Computed values

- RbCaPt<sub>4</sub> (Cmmm): r2SCAN atomic volume 21.8 Å³/atom